Simulation summary

Compound & Space group & System & Method & Remark & Result \\
\hline
Ba2CaO2F2 (101) surface & I4/mmm, no. 139 & outermost layer CaO, subsurface F and, on the other side, outermost layer F, subsurface Ba & r²SCAN & - & filled surface-state position with respect to the VB maximum 0.19 eV; average tensile surface stress (τ_11 + τ_22)/2 0.3 N/m \\
double perovskite Ba2ScNbO6 (110) surface & - & outermost layer a half-occupied layer of O, subsurface a half-occupied layer of O and Ba2ScNbO2 & r²SCAN & - & filled surface-state position with respect to the VB maximum 0.22 eV; isotropic part of the surface stress tensor (positive for tension) -0.2 N/m \\
SrRuO3 (SRO) & P21/m, no. 11 & (001) surface plane, outermost layer O, subsurface RuO & r²SCAN & - & filled surface-state position with respect to the VB maximum 0.21 eV; isotropic part of the surface stress tensor (positive for tension) 2.7 N/m \\
CaFeF5 & P21/c & (10-4) surface, ending in 2 F over CaFeF & r2SCAN+U & - & filled surface-state position with respect to the VB maximum 0.16 eV; energy separation of unfilled surface states below the conduction-band bottom 0.11 eV; isotropic part of the surface stress tensor (positive for tension) 0.3 N/m \\
Ba2Ta6O15(TeO3)2 (111) surface & C2/m, no. 12 & outermost layer O, subsurface O, Te, O, Ba and O & r²SCAN & - & filled surface-state position with respect to the VB maximum 0.31 eV; isotropic part of the surface stress tensor (positive for tension) 1.8 N/m \\
M-yttrium tantalate (110) surface & - & outermost layer YO, subsurface O & r²SCAN & - & filled surface-state position with respect to the VB maximum 0.10 eV; isotropic part of the surface stress tensor (positive for tension) 1.5 N/m \\
MgP4 (magnesium tetraphosphide) & P21/c, no. 14 & (010) surface plane, outermost layer P, subsurface P & r²SCAN & - & filled surface-state position with respect to the VB maximum 0.17 eV; isotropic part of the surface stress tensor (positive for tension) 1.1 N/m \\
BaAl2Si2O8 & P-3 & (10-10) surface, ending in half a plane of BaO2 over AlSiO & r²SCAN & - & filled surface-state position with respect to the VB maximum 2.80 eV; energy separation of unfilled surface states below the conduction-band bottom 0.52 eV; isotropic part of the surface stress tensor (positive for tension) 0.7 N/m \\
SrGe2B2O8 (101) surface & Pnma, no. 62 & outermost layer 2 O, subsurface Sr & r²SCAN & - & filled surface-state position with respect to the VB maximum 0.58 eV; isotropic part of the surface stress tensor (positive for tension) -0.2 N/m \\
GaAl(BO3)2 (01-12) surface & R-3, no. 148 & outermost layer a half-occupied layer of B2O2, subsurface 2 O & r²SCAN & - & filled surface-state position with respect to the VB maximum 0.76 eV; energy separation of unfilled surface states below the conduction-band bottom 0.71 eV; isotropic part of the surface stress tensor (positive for tension) 2.0 N/m \\
NaBr·2H2O (001) surface & P21/c, no. 14 & outermost layer H, subsurface H, O, H (out of BrHO), H, BrO (out of BrHO) and Na & r2SCAN+rVV10 & - & filled surface-state position with respect to the VB maximum 0.88 eV; isotropic part of the surface stress tensor (positive for tension) 0.3 N/m \\
Tm2ZnS4 & Pnma & (110) surface, ending in 2 S over ZnS2 & r²SCAN & 4f levels left out & filled surface-state position with respect to the VB maximum 0.38 eV; isotropic part of the surface stress tensor (positive for tension) 0.6 N/m \\
Na2PtSe2 (010) surface & Cmc21, no. 36 & outermost layer Se, subsurface Na & r²SCAN & - & filled surface-state position with respect to the VB maximum 0.53 eV; isotropic part of the surface stress tensor (positive for tension) 0.0 N/m \\
BaMgF4 & Cmcm & (110) surface, ending in F over Ba & r²SCAN & - & filled surface-state position with respect to the VB maximum 0.64 eV; isotropic part of the surface stress tensor (positive for tension) 0.4 N/m \\
Ba2V2O7 (barium pyrovanadate) & P-1, no. 2 & (010) surface plane, outermost layer O, subsurface VO & r²SCAN & - & filled surface-state position with respect to the VB maximum 0.36 eV; isotropic part of the surface stress tensor (positive for tension) 0.7 N/m \\
CaGeO3 perovskite & Pnma & (120) surface, ending in O over O and Ca2Ge2O2 & r²SCAN & - & filled surface-state position with respect to the VB maximum 0.36 eV; isotropic part of the surface stress tensor (positive for tension) 0.4 N/m \\
BaCu2Te2 (100) surface & Pnma, no. 62 & outermost layer Ba, subsurface Te & r2SCAN+rVV10 & - & filled surface-state position with respect to the VB maximum 0.26 eV; isotropic part of the surface stress tensor (positive for tension) 0.2 N/m \\
Cd(H2PO3)2·H2O & P-1 & (010) surface, ending in H over O & r2SCAN+rVV10 & - & filled surface-state position with respect to the VB maximum 0.16 eV; isotropic part of the surface stress tensor (positive for tension) 0.4 N/m \\
γ-dicalcium silicate (010) surface & - & outermost layer a half-occupied layer of Ca, subsurface O & r²SCAN & - & filled surface-state position with respect to the VB maximum 0.63 eV; energy separation of unfilled surface states below the conduction-band bottom 0.79 eV; isotropic part of the surface stress tensor (positive for tension) 1.2 N/m \\
chalcopyrite beryllium silicon nitride (101) surface & - & outermost layer a half-occupied layer of N, subsurface Be, N and Si & r²SCAN & - & filled surface-state position with respect to the VB maximum 2.88 eV; energy separation of unfilled surface states below the conduction-band bottom 0.62 eV; isotropic part of the surface stress tensor (positive for tension) -2.0 N/m \\
Ca4ZrTi3Si4O20 (11-2) surface & P-1, no. 2 & outermost layer 4 O, subsurface 4 O and Ca4ZrTi3Si4O4 & r²SCAN & - & filled surface-state position with respect to the VB maximum 0.71 eV; isotropic part of the surface stress tensor (positive for tension) 2.1 N/m \\
CrBO3 & R-3c & (01-18) surface, ending in O over CrBO & r2SCAN+U & - & filled surface-state position with respect to the VB maximum 0.36 eV; energy separation of unfilled surface states below the conduction-band bottom 0.80 eV; isotropic part of the surface stress tensor (positive for tension) 0.1 N/m \\